r2SCAN meta-GGA run on Hg5SeTe4 in Imm2 finished: minimum optical phonon frequency ω_min at the Γ point (imaginary modes negative) = 15.49 cm-1
HSE06 hybrid DFT run on PdPtBr6 in R-3, on the lattice of NiPtBr6 (remark: doubtful: a missing or small moment may come from starting with too little spin, or none) finished: minimum optical phonon frequency ω_min at the Γ point (imaginary modes negative) = -45.81 cm-1
r2SCAN meta-GGA run on Cr3Si-type Nb3Rh, -1% biaxial strain in the (111) plane finished: minimum optical phonon frequency ω_min at the Γ point (imaginary modes negative) = 109.3 cm-1
r2SCAN meta-GGA run on Cr7Ge in Pm-3, -1% biaxial strain in the (001) plane finished: minimum optical phonon frequency ω_min at the Γ point (imaginary modes negative) = 160.3 cm-1
HISS run on FeIr7 in Fm-3m (remark: not the ground state) finished: minimum optical phonon frequency ω_min at the Γ point (imaginary modes negative) = 106.9 cm-1
DFT (PBEsol) run on CdMg3S4 in R3m, at 0.5 GPa finished: minimum optical phonon frequency ω_min at the Γ point (imaginary modes negative) = 41.36 cm-1
DFT (PBEsol) run on TaRuN2 in P321 finished: minimum optical phonon frequency ω_min at the Γ point (imaginary modes negative) = -170.7 cm-1
DFT (PBEsol) run on infinite-layer SrCuO2 finished: minimum optical phonon frequency ω_min at the Γ point (imaginary modes negative) = 147.3 cm-1
SevenNet-0 (machine-learned potential) run on Sc4Au6LiCu in I4mm finished: minimum optical phonon frequency ω_min at the Γ point (imaginary modes negative) = 24.90 cm-1
DFT (PBEsol) run on AgInRuH6 in P312 finished: minimum optical phonon frequency ω_min at the Γ point (imaginary modes negative) = 61.34 cm-1, mean electronic dielectric constant ε∞ = 9.437, direction-averaged n(0) = 3.072
Stillinger-Weber (force field) run on HgZnSe2 in P3m1 finished: minimum optical phonon frequency ω_min at the Γ point (imaginary modes negative) = 34.90 cm-1
MACE-MPA-0 (machine-learned potential) run on Zr4CuZn in P4/mmm, on the lattice of Ti4CuZn finished: minimum optical phonon frequency ω_min at the Γ point (imaginary modes negative) = 102.8 cm-1
DFT-LDA run on CaMg2P2 in P-3m1 finished: minimum optical phonon frequency ω_min at the Γ point (imaginary modes negative) = 168.8 cm-1
DFT (PBEsol) run on SnSi2CGe2 in I-4m2 finished: minimum optical phonon frequency ω_min at the Γ point (imaginary modes negative) = 41.73 cm-1
SevenNet-0 (machine-learned potential) run on Ag2ZnGeS3Te in Cm finished: minimum optical phonon frequency ω_min at the Γ point (imaginary modes negative) = 38.61 cm-1
r2SCAN meta-GGA run on Sc4SiSe3 in I4/mmm, +2% uniaxial strain along [100] finished: minimum optical phonon frequency ω_min at the Γ point (imaginary modes negative) = 99.48 cm-1